With dielectric-dependent PBE0, we obtain for the a-B2O3/4H-SiC heterojunction (remark: a learned potential made the glass) a calculated band-gap energy of the gate insulator of 10.384 eV.
With dielectric-dependent PBE0, we obtain for the a-Al0.5Ca0.5O0.76N0.33/4H-SiC heterojunction (remark: a learned potential made the glass) a calculated band-gap energy of the gate insulator of 4.347 eV.
Calculations on the a-Al0.5Hf0.5O1.27N0.32/GaN heterojunction with dielectric-dependent PBE0 (remark: a learned potential made the glass) yield a calculated band-gap energy of the gate insulator of 5.513 eV.
With dielectric-dependent PBE0, we obtain for amorphous Sc0.8Ho0.2O1.09N0.27 on monolayer WSe2 (remark: a learned potential made the glass; this method failed its lab check; 4f levels left out) a calculated band-gap energy of the gate insulator of 4.447 eV.